Calculated properties

r²SCAN gives NaBe2F5 (C2/c) a unit cell volume (32 atoms) of 295.4 Å³. r²SCAN predicts that orthorhombic Mn3Al2Ge (#65) has a unit cell volume (12 atoms) of 166.6 Å³. vdW-DF-cx gives tetragonal TiPd2Cd (#123) a unit cell volume of 64.69 Å³, a number of formula units Z of 1 and a volume per atom of 16.17 Å³. MACE-MPA-0 (machine-learned potential) predicts that cubic CaYCdAg (#216) has a unit cell volume (16 atoms) of 416.7 Å³ and a volume per atom of 26.04 Å³. r²SCAN gives alpha-calcium a unit cell volume of 172.6 Å³ and a number of atoms in the cell of 4. PBEsol gives trigonal Ca2SbCl (#156) a unit cell volume (4 atoms) of 132.4 Å³. HSE06 predicts that triclinic CdMn16Cr7O32 (#1) has a unit cell volume (Z = 1) of 614.9 Å³ and a volume per atom of 10.98 Å³. GFN1-xTB (tight binding) predicts that monoclinic ordered Ga0.875Al0.125N (#8) has a unit cell volume of 411.9 Å³, a number of atoms in the cell of 32 and a volume per atom of 12.87 Å³. PBE0 gives rhombohedral Na3Li(SO4)2·6H2O (#161) a unit cell volume (hexagonal axes, Z = 6) of 1878 Å³ and a volume per atom of 9.780 Å³. MACE-MPA-0 (machine-learned potential) gives orthorhombic HgSnBi2 (#59) a unit cell volume (Z = 2) of 241.3 Å³. HSE06 predicts that KBa2BiO (P4/mmm) has a unit cell volume (5 atoms) of 156.8 Å³. r²SCAN gives rhombohedral Sc3Hf4Ir4Pt3Sb7 (#160) a unit cell volume (hexagonal axes) of 1326 Å³, a number of formula units Z of 3 and a volume per atom of 21.04 Å³. PBEsol predicts that monoclinic HfZrAlN3 (#5) has a unit cell volume (12 atoms) of 127.9 Å³. PBEsol predicts that ScInAlN3 (P3m1) has a unit cell volume (Z = 1) of 64.25 Å³. PET-OMat-S (machine-learned potential) predicts that VRu3 (Pm-3m) has a unit cell volume of 54.87 Å³, a number of formula units Z of 1 and a volume per atom of 13.72 Å³. r2SCAN+D4 predicts that cubic ordered KI0.25Cl0.75 (#221) has a unit cell volume of 277.7 Å³ and a number of atoms in the cell of 8. PBE gives AlB2-type HfB2 (P6/mmm) a unit cell volume (3 atoms) of 29.83 Å³ and a volume per atom of 9.943 Å³. PBEsol gives Cu2O (Pn-3m) a unit cell volume (Z = 2) of 75.45 Å³ and a volume per atom of 12.58 Å³. r²SCAN gives tetragonal CsIr2As2 (#139) a unit cell volume (Z = 2) of 241.0 Å³. SCAN gives orthorhombic ordered Sn0.375Si0.125Ge0.5 (#38) a unit cell volume of 430.5 Å³ and a number of atoms in the cell of 16. PBEsol gives NiAs-type CuSn a unit cell volume (4 atoms) of 73.24 Å³. r²SCAN predicts that tetragonal Hf3Ti2SiO12 (#88) has a unit cell volume of 744.5 Å³ and a number of atoms in the cell of 72. LAK predicts that monoclinic Sr2SO5 (#5) has a unit cell volume (Z = 2) of 251.1 Å³. r²SCAN gives tetragonal Zr7TiCo2Ag6 (#107) (remark: doubtful) a unit cell volume of 595.5 Å³ and a number of atoms in the cell of 32.